With r2SCAN, we obtain for the (110) facet of Sr2Ni9Zn (No. 65) an E_surf of 1.45 J/m2.